At the r2SCAN+rVV10 level, LaTh3N4 (space group Cmmm) shows a net moment of 0.00 μB/formula unit. According to DFT-r2SCAN, RhMnKS3 (space group R3m) has a net moment of 0.00 μB/formula unit. At the DFT-PBE level, CH3B3O3 (space group C2) shows a net moment of 0.00 μB/formula unit. At the DFT-r2SCAN level, ZnCoMn2 (space group P4mm) (remark: the magnetic order is undecided) shows a net moment of 1.01 μB/formula unit. According to r2SCAN+rVV10, RhAgRb2Br6 (space group P-3m1) has a net moment of 0.00 μB/formula unit. At the r2SCAN+D4 level, ZrI2Br (space group C2/m) shows a net moment of 0.00 μB/formula unit. According to DFT-PBE, ZnAuLa (space group P63/mmc) has a net moment of 0.00 μB/formula unit. At the LAK level, thiospinel magnesium thiochromite shows a net moment of 6.00 μB/formula unit. According to r2SCAN+rVV10, PdV3Sb3 (space group P21) has a net moment of 0.00 μB/formula unit. According to DFT-r2SCAN, GaSrN (space group Cmcm) has a net moment of 0.00 μB/formula unit. According to DFT-r2SCAN, BaSrTiO4 (space group C2/m) has a net moment of 0.00 μB/formula unit. At the DFT-r2SCAN level, Al2NiGd (space group Cmcm) shows a net moment of 7.4 μB/formula unit. According to r2SCAN+U+rVV10, PbMgMn2Cl8 (space group P2/m) has a net moment of 0.00 μB/formula unit. According to r2SCAN+U, wurtzite CoO (space group P63mc) has a net moment of 0.00 μB/formula unit. According to DFT (LDA), Mn2ZrO6 (space group P-31m) (remark: not the ground state) has a net moment of 6.00 μB/formula unit. According to N12, SnAu2Mn2Mg (space group Imm2) (remark: not the ground state; doubtful: it relaxed to a cell whose proportions differ from the given one's by over 8%) has a net moment of 6.93 μB/formula unit. At the DFT-r2SCAN level, LaCoGe (space group P213) shows a net moment of 0.00 μB/formula unit. At the DFT-r2SCAN level, TiTa14Ru (space group Cmmm) shows a net moment of 1.03 μB/formula unit. According to PBEsol+SOC, IrMnCaGe2 (space group I-4m2) (remark: other calculations of this phase find no net moment) has a net moment of 2.55 μB/formula unit. At the DFT-HSE06 level, MoBi2O6 (space group Aea2) shows a net moment of 0.00 μB/formula unit. At the DFT-PBEsol level, Ti5Sb3 (space group Pnma) shows a net moment of 0.00 μB/formula unit. At the r2SCAN0 level, ScLiRb2F6 (space group Fm-3m) shows a net moment of 0.00 μB/formula unit. At the DFT-PBE level, PdCo (space group P3m1) (remark: another spin order may be lower) shows a net moment of 2.11 μB/formula unit. At the DFT-HSE06 level, strontium pyrotantalate (Sr2Ta2O7) (space group Cmcm) shows a net moment of 0.00 μB/formula unit. At the DFT-PBE level, Fe2MnSi2 (space group P4/m) shows a net moment of 0.00 μB/formula unit. According to DFT-PBEsol, LiTa2N3 (space group P3112) has a net moment of 0.00 μB/formula unit. According to DFT-HSE06, SnCo2Fe2 (space group R-3m) (remark: another spin order may be lower) has a net moment of 9.42 μB/formula unit. According to DFT-PBE, ZnIrF7 (space group C2/m) has a net moment of 0.00 μB/formula unit. At the DFT-r2SCAN level, Mg2VRh5B2 (space group P4/mbm) (remark: the magnetic order is undecided) shows a net moment of 0.00 μB/formula unit. According to DFT-r2SCAN, Ga3Fe13 (space group Pm-3m) has a net moment of 33.32 μB/formula unit. At the r2SCAN+rVV10 level, hexagonal zinc thioindate (space group P-3m1) shows a net moment of 0.00 μB/formula unit. At the DFT-r2SCAN level, InRuBa2O6 (space group Fm-3m) (remark: not the ground state) shows a net moment of 3.0 μB/formula unit.